DFT results

manganese(II,III) oxide (Mn<sub>3</sub>O<sub>4</sub>) (I4<sub>1</sub>/amd) by r²SCAN => max. AM spin splitting 0.18 eV, mean altermagnetic band splitting 0.034 eV
CdMn2Cl6 (Pnnm) by r2SCAN+U => max. AM spin splitting 0.32 eV, mean altermagnetic band splitting 0.051 eV, energy of the lowest non-altermagnetic order relative to the lowest altermagnetic order 1.3 meV per magnetic atom
Co<sub>4</sub>Mg<sub>2</sub>GeO<sub>8</sub> (I4/mmm) by r2SCAN+U => max. AM spin splitting 0.31 eV, mean altermagnetic band splitting 0.061 eV, energy of the lowest non-altermagnetic order relative to the lowest altermagnetic order 22.0 meV per magnetic atom